{"compound": "Ca2Zn12Al5", "space_group": "R-3m, rhombohedral", "method": "DFT (LDA)", "volume of the conventional unit cell (hexagonal axes, Z = 3) [Å³]": 886.4}
{"compound": "Li2MnOSe", "space_group": "P4/mbm", "method": "DFT-r2SCAN", "volume of the conventional unit cell [Å³]": 129.4, "number of formula units Z": 2}
{"compound": "Ni3Fe", "space_group": "Pmmn", "method": "DFT-PBEsol", "volume of the conventional unit cell (8 atoms) [Å³]": 84.55}
{"compound": "Mg4LaAl3", "space_group": "P4/mmm, tetragonal", "method": "vdW-DF-C09", "volume of the conventional unit cell [Å³]": 191.8, "number of atoms in the cell": 8}